Reported measurements

Experiment gives NiS (P63/mmc, nickel arsenide structure, metallic phase stabilised by non-stoichiometry) a Sommerfeld coefficient of 7.1 mJ/(mol K²).
Experiment gives UPt3 a Sommerfeld coefficient of 456 mJ/(mol K²).
Experiments find that Fe (Im-3m, α, corrected for lattice and spin-wave terms) has a Sommerfeld coefficient of 4.8 mJ/(mol K²).
Experiments find that CeOs2 (Fd-3m, polycrystal, C15 (cubic Laves, MgCu2 type), fit between 6 and 14 K, low-temperature upturn disregarded) has a Sommerfeld coefficient of 24 mJ/(mol K²).